First-principles data

Calculations on monoclinic FrCl5 (francium chloride) (space group C2/m, #12) with r²SCAN+rVV10 yield an energy above the hull (EAH) of 0.0 meV per atom, a mass per unit volume of 3.60 g/cm^3 and a spin-orbit-corrected formation energy per atom of -0.950 eV per atom.
Calculations on Ca3Pt2Ga2 (space group Pbcm) with r²SCAN yield a lowest energy change on exchanging the positions of two dissimilar atoms of 0.77 eV.
Calculations on triclinic In2F3 (indium fluoride) (space group P-1, #2) with r²SCAN + SOC yield a bandgap (r2SCAN, SOC included) of 0.47 eV.
With HSE12, we obtain for monoclinic C2Lu2N4O (space group C2/c, #15) (-1.5% biaxial strain in (001), no Poisson relaxation) a calculated E_g of 5.31 eV.
Calculations on Sb3O4I (space group P4/mmm) with LDA yield a m_e* of 0.19 m_e.
Calculations on tetragonal YSc2MgN (yttrium scandium magnesium nitride) (space group P4/mmm, #123) with r²SCAN yield an unscreened Drude plasma frequency ħω_p of 2.00 eV, a minimum unscreened plasma energy over polarizations of 1.83 eV, a lowest plasmon frequency of 12.05 eV, a solar absorptance of an opaque sample of 54 %, a T_vis of a 10 nm film of 31 % and a width of the energy range where the principal components of Re ε differ in sign of 0.00 eV.
With r²SCAN+rVV10 shifted to the HSE06 gap, we obtain for Ac4SeS5 (space group Immm) a calculated absorption onset energy minus bandgap of 0.91 eV, a direct absorption edge (α = 10 μm⁻¹) of 4.23 eV, a coefficient of direct absorption for 589 nm light of 0.018 per μm and an ideal PCE at 0.5 μm absorber thickness (direct transitions only) of 5.3 %.
With r²SCAN+rVV10, we obtain for rhombohedral Li3Al2H4 (lithium aluminum hydride) (space group R-3m, #166) (spin-restricted) a formation enthalpy of -0.27 eV per atom.
With HSE06+BSE, we obtain for HgBe7S5Se3 (space group P3m1) an E_B of the lowest-lying direct exciton of 0.367 eV and an energy of the first bright exciton of 1.707 eV.
With r²SCAN, we obtain for rhombohedral Zr-Mn-Ga compound Zr2Mn3Ga (space group R-3m, #166) a Mn quadrupolar coupling constant C_Q (absolute value) of 26.0 MHz, a highest ν_NQR(Mn) of 7.50 MHz, a zz component of the Ga electric-field-gradient tensor in its principal axis system of -1.68 ×10²¹ V/m², a (V_xx − V_yy)/V_zz at the Ga site of 0.46, a Ga quadrupolar coupling constant C_Q (absolute value) of 6.94 MHz and a highest ν_NQR(Ga) of 3.59 MHz.
With PET-OMat-S (machine-learned potential), we obtain for monoclinic RhS2Te (space group C2/m, #12) (+0.8% (001) biaxial strain) (remark: without LO-TO splitting) a highest phonon wavenumber at q = 0 (without LO–TO splitting) of 335 1/cm.
Calculations on the largely disordered Sr–a-Al2O3 interface, with 2 O/nm² at the interface with r²SCAN (remark: a learned potential made the glass) yield a work function of the metal surface exposed by separating the interface of 2.758 eV and a work of separation W_sep without relaxation of 2.506 J/m².
With r²SCAN, we obtain for the (30-31) surface of Ni3InGe2 (space group P6/mmm) (no spin) a surface energy σ of 1.37 J/m².
Calculations on cubic Cs4AuCl3 (cesium gold chloride) (space group Pm-3m, #221) with GGA-PBEsol yield an average volume per atom of 41.9 Å3/atom.
Calculations on orthorhombic Ca2Nb2O7 (calcium niobium oxide) (space group Cmc2_1, #36) with r²SCAN yield a density of states effective mass for electrons of 2.6 m_e, an effective conduction band density of states (300 K) of 1e+20 cm⁻³, an energy of the next conduction band above the lowest one of 0.02 eV, a hole effective mass m_h* of 2.8 m_e, a DOS effective mass m*_DOS (holes) of 5.2 m_e and an effective density of states in the valence band at 300 K of 3e+20 cm⁻³.
Calculations on a (001) slab of orthorhombic SrSc2S4 (strontium scandium sulfide) (space group Pnma, #62) (top layer S, then Sr, from the bulk band edges) with HSE yield a surface ionization potential of 6.14 eV.
Calculations on a random alloy of CuAlTe0.75Se1.25 (space group I-42d) with HSE yield a calculated E_g of 2.03 eV.
Calculations on orthorhombic Sr2ZnUS5 (strontium zinc uranium sulfide) (space group Cmc2_1, #36) with r²SCAN yield a density of states effective mass for electrons of 9.0 m_e, an effective conduction band density of states (300 K) of 6.8e+20 cm⁻³, an energy offset of the next same-spin conduction band of 0.00 eV, a hole effective mass m_h* of 1.7 m_e, a DOS effective mass m*_DOS (holes) of 2.4 m_e and an effective density of states in the valence band at 300 K of 9.5e+19 cm⁻³.
Calculations on Ru2AlSi (space group P4/mmm) with r²SCAN yield a Ru 4d orbital occupancy per atom of 7.6, a barycentre of the filled part of the Ru 4d band referenced to the Fermi energy of -2.58 eV, an Al 3p orbital occupancy per atom of 2.0, a barycentre of the filled part of the Al 3p band referenced to the Fermi energy of -4.10 eV, a Si 3p orbital occupancy per atom of 2.5 and a barycentre of the filled part of the Si 3p band referenced to the Fermi energy of -4.76 eV.
With DD-RSH-CAM, we obtain for O vacancy in Ta9VO25 (space group I-4) (site 8g at 0.18 0.78 0.01) (remark: further charges may be stable) a trap level E_t − E_v (2+/+) of 3.11 eV and a trap depth E_c − E_t (2+/+) of 2.18 eV.
With HSE, we obtain for the vacancy–gallium complex (v_As–Ga_As) in zinc-blende AsGa (remark: Ga_As–v_As(-3) can rearrange into a lower defect; Ga_As–v_As can rearrange into a lower defect; v_As can rearrange into a lower defect) an association energy (Fermi energy at the conduction band edge, positive if bound) of 0.08 eV.
Calculations on cubic BN3Zr4 (space group Pm-3m, #221) (at 4 GPa) with PET-OMat-S (machine-learned potential) yield an average volume per atom of 12.4 Å3/atom.
Calculations on a (11-1) slab of monoclinic O2V (space group P2_1/c, #14) (top layer O, then V2O2) with r²SCAN yield a mean of the two principal surface stresses (tension positive) of 2.1 N/m.
With r²SCAN, we obtain for tetragonal Sr-Pt-Au-Sn compound Sr2Pt4AuSn3 (space group P-4m2, #115) a minimum Pt–Sn interatomic distance of 2.60 Å, a minimum Pt–Au interatomic distance of 2.72 Å and a minimum Sr–Pt interatomic distance of 3.45 Å.
Calculations on MgZnSn (space group P63mc) with r²SCAN yield a σ_abs/V for a small spherical nanoparticle in water at λ = 400–700 nm of 6.2 μm²/μm³ and a σ_abs/V for a small spherical nanoparticle in water at λ = 700–1350 nm of 2.6 μm²/μm³.
With r²SCAN, we obtain for monoclinic Fe-Al compound Fe3Al8 (space group C2/c, #15) a d ln μ/d ln V of the magnetic moment μ of 5.16 and a bulk modulus (K) of 113 GPa.
Calculations on GaAlSe3 (space group Cc) (at 600 K) with r²SCAN+rVV10 yield an intragranular κ_lat along the a axis (grain size 100 nm) of 2.0 W m-1 K-1, an intragranular κ_lat along the b axis (grain size 100 nm) of 1.6 W m-1 K-1 and a c-axis κ_ph within one 100 nm crystallite of 2.3 W m-1 K-1.
Calculations on RbHg2MnBr8 (space group P-1) with r²SCAN+U+rVV10 yield a m_e* of 1.60 m_e.
Calculations on trigonal CrO6TeY (space group P-31c, #163) with GW (G0W0@r²SCAN) yield a calculated smallest valence-to-conduction band separation at the same k-point of 4.29 eV, a calculated E_g (with SOC) of 4.19 eV, a renormalisation factor Z at the valence-band maximum of 0.73 and a QP weight at the CBM of 0.80.
Calculations on monoclinic SrPbBr4 (strontium lead bromide) (space group C2/m, #12) with r²SCAN+rVV10 yield an energy above the hull (EAH) of 50 meV per atom, a cohesive energy E_c of 3.52 eV per atom, a mass per unit volume of 4.74 g/cm^3 and a spin-orbit-corrected formation energy per atom of -1.640 eV per atom.
With HSE, we obtain for BaCa2In6O12 (space group P-6) an electronic contribution to the dielectric constant of 4.02, a RI of 2.00, a n_max − n_min of 0.028, a reflectivity below the band gap of 0.112 and an electronic polarizability of 33.1 Å³ per formula unit.
With r²SCAN, we obtain for tetragonal Ta-Mn-Ni compound TaMnNi2 (space group P4/mmm, #123) (remark: metallic, and in good metals electrons carry most of the heat) a bulk-to-shear modulus ratio of 1.97, a speed of longitudinal sound waves of 5.37 km s⁻¹, a transverse wave speed c_T of 2.96 km s⁻¹, a Debye-averaged speed of sound of 3.29 km s⁻¹, a θ_D of 423 K and a minimum lattice thermal conductivity κ_min of 1.2 W m-1 K-1.